DFT results

amorphous Si0.72Ca0.28OxNy (N/(N+O) = 0.32)
functional: r2SCAN with HSE06's shift
remark: a learned potential made the glass
calculated Tauc gap: 5.40 eV
refractive index (633 nm): 1.716

amorphous HfO2-Al2O3-La2O3 (22.8 mol% Al2O3 and 15.2 mol% La2O3, balance HfO2)
functional: r2SCAN with HSE06's shift
remark: a learned potential made the glass
calculated Tauc gap: 5.689 eV
refractive index (633 nm): 1.966

amorphous La2O3-Ga2O3-WO3-SiO2 (23.4 mol% Ga2O3, 22.6 mol% WO3 and 16.1 mol% SiO2, balance La2O3)
functional: r2SCAN with HSE06's shift
remark: a learned potential made the glass
calculated Tauc gap: 4.422 eV
refractive index (633 nm): 1.968

amorphous Si73Mg27 oxynitride with 69% N
functional: r2SCAN with HSE06's shift
remark: a learned potential made the glass
calculated Tauc gap: 4.652 eV
refractive index (633 nm): 1.893

amorphous Hf0.75Al0.25OxNy (N/(N+O) = 0.3)
functional: r2SCAN with HSE06's shift
remark: a learned potential made the glass
calculated Tauc gap: 3.81 eV
refractive index (633 nm): 2.219

amorphous Hf0.91Si0.09O2
functional: r2SCAN with HSE06's shift
remark: a learned potential made the glass
calculated Tauc gap: 5.614 eV
refractive index (633 nm): 2.037

amorphous Ti67Hf23Si10 oxide
functional: r2SCAN with HSE06's shift
remark: a learned potential made the glass
calculated Tauc gap: 4.142 eV
refractive index (633 nm): 2.258

amorphous Si55Sr38Al7 oxynitride with 48% N
functional: r2SCAN with HSE06's shift
remark: a learned potential made the glass
calculated Tauc gap: 4.558 eV
refractive index (633 nm): 1.822

amorphous S55As45
functional: r2SCAN with HSE06's shift
remark: a learned potential made the glass; this method failed a lab check: Tauc gap, between like materials
calculated Tauc gap: 1.956 eV

amorphous SiO2-Al2O3-TeO2 (39 mol% SiO2 and 2.6 mol% Al2O3, balance TeO2)
functional: r2SCAN with HSE06's shift
remark: a learned potential made the glass
calculated Tauc gap: 3.796 eV
refractive index (633 nm): 1.902

amorphous Ge38Sb30S26Te6
functional: r2SCAN with HSE06's shift
remark: a learned potential made the glass; this method failed a lab check: Tauc gap, between like materials
calculated Tauc gap: 0.387 eV

amorphous B2O3-doped SiO2 (14.9 mol% B2O3)
functional: r2SCAN with HSE06's shift
remark: a learned potential made the glass
calculated Tauc gap: 8.019 eV
refractive index (633 nm): 1.467

amorphous Te66Ge19Sn15
functional: r2SCAN with HSE06's shift
remark: a learned potential made the glass; this method failed a lab check: Tauc gap, between like materials
calculated Tauc gap: 0.259 eV

amorphous ZrO2-HfO2-Ta2O5 (33.7 mol% HfO2 and 16.3 mol% Ta2O5, balance ZrO2)
functional: r2SCAN with HSE06's shift
remark: a learned potential made the glass
calculated Tauc gap: 4.797 eV
refractive index (633 nm): 2.148

amorphous Si0.61B0.39OxNy (N/(N+O) = 0.32)
functional: r2SCAN with HSE06's shift
remark: a learned potential made the glass
calculated Tauc gap: 5.462 eV
refractive index (633 nm): 1.617

amorphous Nb2O5-La2O3-ZrO2 (26.7 mol% Nb2O5 and 26 mol% La2O3, balance ZrO2)
functional: r2SCAN with HSE06's shift
remark: a learned potential made the glass
calculated Tauc gap: 4.614 eV
refractive index (633 nm): 2.128

amorphous Ta78Bi22 oxide
functional: r2SCAN with HSE06's shift
remark: a learned potential made the glass
calculated Tauc gap: 4.339 eV
refractive index (633 nm): 2.168

amorphous Ge49Sb14Se37
functional: r2SCAN with HSE06's shift
remark: a learned potential made the glass; this method failed a lab check: Tauc gap, between like materials
calculated Tauc gap: 0.588 eV

amorphous SiO2-Al2O3-B2O3-P2O5 (18.8 mol% Al2O3, 14.6 mol% B2O3 and 5.6 mol% P2O5, balance SiO2)
functional: r2SCAN with HSE06's shift
remark: a learned potential made the glass
calculated Tauc gap: 7.298 eV
refractive index (633 nm): 1.513

amorphous Ga2O3-doped ZrO2 (9.3 mol% Ga2O3)
functional: r2SCAN with HSE06's shift
remark: a learned potential made the glass
calculated Tauc gap: 5.131 eV
refractive index (633 nm): 2.157

amorphous S39Ge35Sb26
functional: r2SCAN with HSE06's shift
remark: a learned potential made the glass; this method failed a lab check: Tauc gap, between like materials
calculated Tauc gap: 0.668 eV

amorphous Hf54Sr46 oxide
functional: r2SCAN with HSE06's shift
remark: a learned potential made the glass
calculated Tauc gap: 5.375 eV
refractive index (633 nm): 1.897

amorphous B2O3-MgO-GeO2 (34 mol% MgO and 24.1 mol% GeO2, balance B2O3)
functional: r2SCAN with HSE06's shift
remark: a learned potential made the glass
calculated Tauc gap: 5.534 eV
refractive index (633 nm): 1.559

amorphous Si21Sb17Te62
functional: r2SCAN with HSE06's shift
remark: a learned potential made the glass; this method failed a lab check: Tauc gap, between like materials
calculated Tauc gap: 1.002 eV

amorphous Ta2O5-La2O3 (48 mol% La2O3, balance Ta2O5)
functional: r2SCAN with HSE06's shift
remark: a learned potential made the glass
calculated Tauc gap: 5.083 eV
refractive index (633 nm): 2.081

amorphous Ge43Se33Si24
functional: r2SCAN with HSE06's shift
remark: a learned potential made the glass; this method failed a lab check: Tauc gap, between like materials
calculated Tauc gap: 0.820 eV

amorphous Ge5Se85Te10
functional: r2SCAN with HSE06's shift
remark: a learned potential made the glass; this method failed a lab check: Tauc gap, between like materials
calculated Tauc gap: 1.380 eV

amorphous HfO2-SiO2-La2O3 (29.7 mol% SiO2 and 14.3 mol% La2O3, balance HfO2)
functional: r2SCAN with HSE06's shift
remark: a learned potential made the glass
calculated Tauc gap: 5.788 eV
refractive index (633 nm): 1.928

amorphous Si94Zr6 oxynitride with 93% N
functional: r2SCAN with HSE06's shift
remark: a learned potential made the glass
calculated Tauc gap: 3.579 eV
refractive index (633 nm): 2.064

amorphous SnO2-ZnO-Al2O3-Ga2O3 (26.5 mol% ZnO, 6.1 mol% Al2O3 and 4.4 mol% Ga2O3, balance SnO2)
functional: r2SCAN with HSE06's shift
remark: a learned potential made the glass
calculated Tauc gap: 2.36 eV
refractive index (633 nm): 2.024

amorphous Si0.82B0.13Al0.05OxNy (N/(N+O) = 0.56)
functional: r2SCAN with HSE06's shift
remark: a learned potential made the glass
calculated Tauc gap: 4.709 eV
refractive index (633 nm): 1.804

amorphous HfO2-SiO2-MgO (33 mol% SiO2 and 16 mol% MgO, balance HfO2)
functional: r2SCAN with HSE06's shift
remark: a learned potential made the glass
calculated Tauc gap: 5.870 eV
refractive index (633 nm): 1.846